r²SCAN run on Ba2Rh3Ir2B4 (Fmmm) finished: reflectivity (450 nm) = 41 %, reflectivity (550 nm) = 45 %, reflectivity (633 nm) = 46 %, reflectivity (650 nm) = 46 %
r2SCAN+rVV10 run on La8GeSb3Te4 (R-3m) finished: reflectivity (450 nm) = 32 %, reflectivity (550 nm) = 33 %, reflectivity (633 nm) = 29 %, reflectivity (650 nm) = 28 %
r²SCAN run on Fe2AlGe (Fm-3m) finished: reflectivity (450 nm) = 46 %, reflectivity (550 nm) = 50 %, reflectivity (633 nm) = 51 %, reflectivity (650 nm) = 50 %
r²SCAN run on Ca8Pd2Sb (C2/m) finished: reflectivity (450 nm) = 38 %, reflectivity (550 nm) = 45 %, reflectivity (633 nm) = 58 %, reflectivity (650 nm) = 59 %
r2SCAN+rVV10 run on K2Tl2Te2Se (C2/m) finished: reflectivity (450 nm) = 25 %, reflectivity (550 nm) = 37 %, reflectivity (633 nm) = 49 %, reflectivity (650 nm) = 49 %
r²SCAN run on NiRhCu2 (C2/m) finished: reflectivity (450 nm) = 61 %, reflectivity (550 nm) = 65 %, reflectivity (633 nm) = 67 %, reflectivity (650 nm) = 68 %
r²SCAN run on SrMg2Ga2 (I4/mmm) finished: reflectivity (450 nm) = 48 %, reflectivity (550 nm) = 62 %, reflectivity (633 nm) = 66 %, reflectivity (650 nm) = 65 %
r2SCAN+rVV10 run on BaAuP (P63/mmc) finished: reflectivity (450 nm) = 36 %, reflectivity (550 nm) = 45 %, reflectivity (633 nm) = 39 %, reflectivity (650 nm) = 39 %
r²SCAN run on VAl12 (Im-3) finished: reflectivity (450 nm) = 74 %, reflectivity (550 nm) = 73 %, reflectivity (633 nm) = 74 %, reflectivity (650 nm) = 74 %
r²SCAN run on WRhIr2 (Amm2) finished: reflectivity (450 nm) = 62 %, reflectivity (550 nm) = 60 %, reflectivity (633 nm) = 58 %, reflectivity (650 nm) = 58 %
r²SCAN run on Cu2Al (Cmcm) finished: reflectivity (450 nm) = 57 %, reflectivity (550 nm) = 49 %, reflectivity (633 nm) = 43 %, reflectivity (650 nm) = 46 %
r2SCAN+rVV10 run on BaCuAs (P63/mmc) finished: reflectivity (450 nm) = 38 %, reflectivity (550 nm) = 44 %, reflectivity (633 nm) = 45 %, reflectivity (650 nm) = 44 %
r²SCAN run on Ca4RuGa (C2/c) finished: reflectivity (450 nm) = 51 %, reflectivity (550 nm) = 53 %, reflectivity (633 nm) = 54 %, reflectivity (650 nm) = 55 %
r2SCAN+rVV10 run on TaMoSe4 (P-6m2) finished: reflectivity (450 nm) = 41 %, reflectivity (550 nm) = 37 %, reflectivity (633 nm) = 35 %, reflectivity (650 nm) = 35 %
r²SCAN run on Co2Ir (Immm) finished: reflectivity (450 nm) = 61 %, reflectivity (550 nm) = 64 %, reflectivity (633 nm) = 65 %, reflectivity (650 nm) = 65 %
r²SCAN run on ZrNiSi (Pnma) finished: reflectivity (450 nm) = 49 %, reflectivity (550 nm) = 48 %, reflectivity (633 nm) = 51 %, reflectivity (650 nm) = 51 %